Computed values

Task: estimate the PET-OMat-S (machine-learned potential) result for LiNiOS (P3m1) (remark: doubtful: it relaxed to a cell whose proportions differ from the given one's by over 8%).
Answer: volume of the conventional unit cell (Z = 1) 47.34 Å³ and volume per atom 11.84 Å³

Task: estimate the PBEsol result for the zirconium titanium vanadium carbide Zr2TiVC4 (No. 160).
Answer: volume of the conventional unit cell (hexagonal axes) 263.7 Å³ and number of atoms in the cell 24

Task: estimate the PBEsol result for the magnesium cadmium zinc sulfide MgCdZn2S4 (No. 38).
Answer: volume of the conventional unit cell 341.2 Å³, number of atoms in the cell 16 and volume per atom 21.33 Å³

Q: What does PBEsol give for the hafnium zirconium titanium nitride HfZr2TiN2 (No. 38)?
A: The volume of the conventional unit cell is 175.7 Å³ and the number of formula units Z is 2.

Task: estimate the LDA result for the barium niobium sulfide BaNbS3 (No. 194).
Answer: volume of the conventional unit cell (10 atoms) 216.9 Å³ and volume per atom 21.69 Å³

Q: What does LAK give for Pd2BiSn (P-6m2)?
A: The volume of the conventional unit cell (Z = 1) is 92.98 Å³ and the volume per atom is 23.24 Å³.

Task: estimate the PBEsol result for LaOH (F-43m).
Answer: volume of the conventional unit cell 177.1 Å³ and number of formula units Z 4

Task: estimate the r²SCAN result for Ba2Au2Zn intermetallic (No. 71).
Answer: volume of the conventional unit cell 297.9 Å³ and number of formula units Z 2

Task: estimate the MACE-MPA-0 (machine-learned potential) result for the lanthanum manganese titanium sulfide La2MnTiS6 (No. 225).
Answer: volume of the conventional unit cell 842.1 Å³, number of atoms in the cell 40 and volume per atom 21.05 Å³

Task: estimate the r2SCAN+rVV10 result for the sodium magnesium aluminum telluride NaMg2AlTe4 (No. 111).
Answer: volume of the conventional unit cell 267.1 Å³ and number of atoms in the cell 8

Task: estimate the r2SCAN+rVV10 result for SnGeSe3 (No. 162).
Answer: volume of the conventional unit cell 259.2 Å³, number of atoms in the cell 10 and volume per atom 25.92 Å³

Task: estimate the r²SCAN result for the zirconium platinum nitride Zr4Pt2N (No. 227).
Answer: volume of the conventional unit cell (112 atoms) 1960 Å³ and volume per atom 17.50 Å³

Q: What does GFN1-xTB (tight binding) give for SiC (No. 160)?
A: The volume of the conventional unit cell (hexagonal axes, Z = 12) is 291.4 Å³.

Q: What does r²SCAN give for La3BS6 (No. 36)?
A: The volume of the conventional unit cell (Z = 4) is 992.0 Å³.

Task: estimate the PBE0 result for the thulium iron oxide TmFeO3 (No. 62).
Answer: volume of the conventional unit cell 218.2 Å³, number of formula units Z 4 and volume per atom 10.91 Å³

Q: What does r²SCAN give for Zr8Ta intermetallic (No. 139)?
A: The volume of the conventional unit cell is 408.6 Å³ and the number of atoms in the cell is 18.

Q: What does r2SCAN+rVV10 give for the yttrium gallium molybdenum oxide YGaMoO6 (No. 14)?
A: The volume of the conventional unit cell (Z = 4) is 441.0 Å³ and the volume per atom is 12.25 Å³.

Q: What does MACE-MPA-0 (machine-learned potential) give for the hafnium nickel boride HfNi2B2 (No. 69)?
A: The volume of the conventional unit cell is 205.0 Å³ and the number of formula units Z is 4.

Task: estimate the r2SCAN+D3(BJ) result for BSbO4 (No. 141).
Answer: volume of the conventional unit cell (24 atoms) 214.0 Å³ and volume per atom 8.915 Å³

Q: What does r²SCAN give for Al5N2P3 (No. 160)?
A: The volume of the conventional unit cell (hexagonal axes) is 484.3 Å³, the number of atoms in the cell is 30 and the volume per atom is 16.14 Å³.

Q: What does MACE-MPA-0 (machine-learned potential) give for Li6As2O6SeS (No. 146) (remark: doubtful: it relaxed to a cell whose proportions differ from the given one's by over 8%)?
A: The volume of the conventional unit cell (hexagonal axes, 48 atoms) is 795.4 Å³.

Task: estimate the PET-OMat-S (machine-learned potential) result for Pd2PSb2Cl (No. 4).
Answer: volume of the conventional unit cell (12 atoms) 252.7 Å³

Task: estimate the LDA result for Hg5Se4Te (R3m).
Answer: volume of the conventional unit cell (hexagonal axes, 30 atoms) 878.0 Å³

Q: What does BEEF-vdW give for BeAlSiO4(OH) (P21/c)?
A: The volume of the conventional unit cell is 323.3 Å³ and the number of atoms in the cell is 36.